When LiSnTe2 in R-3m is calculated with r²SCAN+rVV10, the volume of the conventional unit cell (hexagonal axes) is 325.2 Å³, the number of atoms in the cell is 12 and the volume per atom is 27.10 Å³.

When CdZn4Se3Te2 in R3m is calculated with r²SCAN, the volume of the conventional unit cell (hexagonal axes) is 785.1 Å³ and the number of formula units Z is 3.

We ran GGA-PBE on Al8P2Bi3Sb3 in P3m1 and found that its volume of the conventional unit cell (Z = 1) is 459.3 Å³.

When GaAl2Se3 in C2/m is calculated with r²SCAN+D3(BJ), the volume of the conventional unit cell is 599.2 Å³ and the number of formula units Z is 4.

We ran r²SCAN on B2 YZn in Pm-3m and found that its volume of the conventional unit cell (Z = 1) is 45.34 Å³.

When Sr2Nb2O7 in Cmc21 is calculated with r²SCAN, the volume of the conventional unit cell (Z = 4) is 610.7 Å³.

When MgCd2SeTe2 in Cm is calculated with r²SCAN, the volume of the conventional unit cell (Z = 2) is 388.4 Å³.

When Y2O3 in C2/m is calculated with HSE, the volume of the conventional unit cell is 134.5 Å³ and the number of atoms in the cell is 10.

We ran r²SCAN+rVV10 on Mn2CoIn in F-43m (remark: not the ground state) and found that its volume of the conventional unit cell (Z = 4) is 231.1 Å³.

When NaCd12In in Fm-3c is calculated with GGA-PBEsol, the volume of the conventional unit cell (Z = 8) is 2597 Å³.

When Bi2O3 in P-42_1c is calculated with r²SCAN, the volume of the conventional unit cell (Z = 4) is 346.7 Å³.

We ran GGA-PBE on WC-type NbN in P-6m2 and found that its volume of the conventional unit cell is 22.14 Å³ and its number of atoms in the cell is 2.